- Zr2Ni on AlN(000-1): r²SCAN with HSE06 band edges (remark: this method failed its lab check) n-type Schottky barrier height 1.52 eV, p-type Schottky barrier height 4.09 eV
- Na2CoCuH6 (P-3m1): r²SCAN average net Bader charge per Na atom 0.86 e, average net Bader charge per Co atom 0.32 e, average net Bader charge per Cu atom 0.35 e, average net Bader charge per H atom -0.40 e
- La2SiO4Se (Pbcm), (100) surface, ending in Se over La: r²SCAN Δz of surface Se (positive away from the slab center) -0.41 Å
- Sc2TiInC (P4/mmm): r²SCAN magnetization M 0.00 Bohr magnetons per atom
- Ca$_4$GeS$_5$ (I4, No. 79), electrons: HSE06 + spin-orbit coupling Seebeck coefficient at 900 K and a carrier concentration of 1e+18 cm⁻³ -660 μV K⁻¹, Seebeck coefficient at 900 K and a carrier concentration of 1e+19 cm⁻³ -463 μV K⁻¹, Seebeck coefficient at 900 K and a carrier concentration of 1e+20 cm⁻³ -271 μV K⁻¹, Seebeck coefficient at 900 K and a carrier concentration of 1e+21 cm⁻³ -120 μV K⁻¹
- LiAgNpO$_5$ (C2/c, No. 15): r²SCAN shifted to the HSE06 gap n$_c$(589 nm) 1.33, RI at 589 nm (along b) 1.80, index of refraction for 589 nm light polarized perpendicular to the bc-plane 2.23
- LiPtBr$_4$ (P2$_1$/c, No. 14): HSE theoretical VBM–CBM gap 1.65 eV
- Au (001) in contact with RuO$_2$ (110): r²SCAN+rVV10 work of separation (WoS) 1.39 J m⁻², metal–substrate work of adhesion W$_a$ (not exceeding 2σ_metal) 1.39 J m⁻², Young's contact angle 90 °, interface spacing 1.60 Å
- Nb$_3$Ru (Pm$\bar{3}$n, No. 223), +1% uniaxial strain along [111], other dimensions held: PET-OMAD-S (machine-learned potential) elastic strain energy 1.380 meV atom⁻¹, σ (uniaxial, tension positive) 2.628 GPa
- YMgRh2 (Fm-3m): r²SCAN (remark: metallic, and in good metals electrons carry most of the heat) B/G ratio 2.36, longitudinal speed of sound 4.95 km/s, S-wave velocity V$_S$ 2.58 km/s, average acoustic velocity 2.88 km/s, θ$_{Debye}$ 331 K, minimum lattice thermal conductivity 0.84 W m-1 K-1
- Mo2Co3Ag (P-6m2): EAM (force field) atomic volume 14.1 A^3/atom
- Y$_3$Ga$_2$Sn$_3$ (Cmcm, No. 63): r²SCAN orbital-resolved DOS at E$_F$ for Y 4d (eV⁻¹ per Y atom) 0.42, orbital-resolved DOS at E$_F$ for Ga 4s (eV⁻¹ per Ga atom) 0.027, orbital-resolved DOS at E$_F$ for Ga 4p (eV⁻¹ per Ga atom) 0.19, orbital-resolved DOS at E$_F$ for Sn 5s (eV⁻¹ per Sn atom) 0.015, orbital-resolved DOS at E$_F$ for Sn 5p (eV⁻¹ per Sn atom) 0.16
- HfPd$_2$Zn (Pmmn, No. 59): r²SCAN orbital-resolved DOS at E$_F$ for Hf 5d (eV⁻¹ per Hf atom) 0.88, orbital-resolved DOS at E$_F$ for Pd 4d (eV⁻¹ per Pd atom) 0.20, orbital-resolved DOS at E$_F$ for Zn 3d (eV⁻¹ per Zn atom) 0.012
- Sc$_4$NiPt$_2$Zn (R$\bar{3}$m, No. 166), (0001) facet, outermost layer a half-occupied layer of Zn, subsurface Sc: r²SCAN workfunction 3.35 eV
- SrAlSbO5 (C2/c): r²SCAN formation energy relative to the convex hull 1 meV atom⁻¹, cohesion energy 5.41 eV/atom, D$_{calc}$ 5.02 g/cm3, spin-orbit-corrected formation energy per atom -2.633 eV/atom
- NaLiAgSb (F$\bar{4}$3m, No. 216): PET-MAD-S 1.6 (machine-learned potential) atomic volume 20.1 A^3/atom
- CsSrNp$_2$O$_7$ (C2/m, No. 12): r²SCAN+U atomic volume 18.1 A^3/atom
- Sr$_2$Sc$_2$(B$_2$O$_5$)(BO$_3$)$_2$ (P$\bar{1}$, No. 2): r²SCAN ⟨V$_{Bader}$⟩(Sr) 16.5 Å³, ⟨V$_{Bader}$⟩(Sc) 8.4 Å³, ⟨V$_{Bader}$⟩(B) 1.5 Å³, ⟨V$_{Bader}$⟩(O) 15.0 Å³
- Mg3Hg2Se5 (C2): r²SCANh formation energy from the elements -1.01 eV/atom
- CoFeF$_5$ (Immm, No. 71): r²SCAN+U magnetic ordering temperature in the mean-field approximation 318 K, Curie–Weiss temperature -360 K
- orthorhombic Nd$_2$S$_3$, at 600 K: r²SCAN lattice thermal conductivity (k$_L$) 1.4 W m-1 K-1, monoisotopic lattice thermal conductivity 1.4 W m-1 K-1, lattice contribution to the thermal conductivity with 100 nm grains 1.2 W m-1 K-1, lattice thermal diffusivity 0.84 mm²/s, isochoric volumetric heat capacity 1.70 MJ/(m³ K), heat-capacity-weighted anharmonic phonon linewidth as a percentage of frequency 4.4
- CaIn$_2$As (Amm2, No. 38): r²SCAN+rVV10 average interband contribution to Im(ε) in the 800–2500 nm range 27
- C11H19NO4 (P1): r²SCAN+rVV10 formation energy relative to the convex hull 112 meV atom⁻¹, cohesion energy 4.53 eV/atom, D$_{calc}$ 1.33 g/cm3
- Ni$_6$Pt$_2$Ge (C2/m, No. 12): r²SCAN + spin-orbit coupling MAE density 2.61 MJ/m³, MAE 0.29 meV per magnetic atom, anisotropy field 16 T, κ (magnetic hardness) 4.35, upper bound on (BH)_max 34 kJ/m³, spin magnetization 0.42 T